When angelellite (Fe4O3(AsO4)2) (P-1, No. 2) is calculated with r2SCAN+U, the magnetisation μ0M is 0.00 T and the energy gain of the FM state over the most stable alternative spin configuration is -143 meV per magnetic atom.

When the ruthenium tantalum oxide RuTaO4 (I4_1md, No. 109) is calculated with DFT (r2SCAN), the nearest-neighbour Ta–O distance is 1.93 Å and the nearest-neighbour Ru–O distance is 1.96 Å.